Computed values

Crystal; Symmetry; Method; Vibrational free energy (50 K) [meV/atom]; Vibrational free energy (100 K) [meV/atom]; Vibrational free energy (200 K) [meV/atom]; Vibrational free energy (298 K) [meV/atom]; Vibrational free energy (600 K) [meV/atom]; Vibrational free energy (1000 K) [meV/atom]
Mg3Ti2O7; No. 36; r²SCAN; 72; 71; 64; 51; -24; -179
Sb2S3; No. 2; r²SCAN+rVV10; 32; 26; 4; -29; -172; -420
PdSO4; No. 84; r²SCAN; 93; 92; 83; 69; -6; -156
Ba4Ga2O7; No. 14; r²SCAN; 47; 43; 27; 1; -118; -333